Rh$_2$ZrAl (P4/mmm)
functional: r²SCAN
plasma frequency: 5.53 eV
rms Fermi velocity: 6.01 ×10⁵ m/s
resistivity times mean free path: 10.4 ×10⁻¹⁶ Ω m²
lowest plasma frequency: 4.99 eV
highest plasma frequency: 6.48 eV
resistivity times mean free path along best axis: 7.86 ×10⁻¹⁶ Ω m²

YNiAuIn (F$\bar{4}$3m)
functional: r²SCAN
plasma frequency: 5.68 eV
rms Fermi velocity: 6.41 ×10⁵ m/s
resistivity times mean free path: 10.2 ×10⁻¹⁶ Ω m²

Ti$_4$CuSnN$_2$ (P$\bar{6}$m2)
functional: r²SCAN
plasma frequency: 2.83 eV
rms Fermi velocity: 3.45 ×10⁵ m/s
resistivity times mean free path: 22.1 ×10⁻¹⁶ Ω m²
lowest plasma frequency: 1.54 eV
highest plasma frequency: 3.29 eV
resistivity times mean free path along best axis: 16.9 ×10⁻¹⁶ Ω m²

BCuPd3Sr (P6/mmm)
functional: r²SCAN
plasma frequency: 3.93 eV
rms Fermi velocity: 6.54 ×10⁵ m/s
resistivity times mean free path: 22.1 ×10⁻¹⁶ Ω m²
lowest plasma frequency: 2.54 eV
highest plasma frequency: 5.78 eV
resistivity times mean free path along best axis: 10.9 ×10⁻¹⁶ Ω m²